When NiHf3S6 (space group R-3) is calculated with DFT-r2SCAN, the Fermi-level density of states g(E_F) in the presence of SOC is 0.30 per eV per atom and the cohesion energy calculated with SO coupling is 5.57 eV per atom.